Computed values

Within phonons alone in r2SCAN, at 300 K, LuB4 in P4/mbm is found to have a r2SCAN electron mean free path at 300 K of 15.3 nm. Within phonons alone in r2SCAN, at 300 K, GaHf2C in P63/mmc is found to have a r2SCAN electron mean free path at 300 K of 9.8 nm.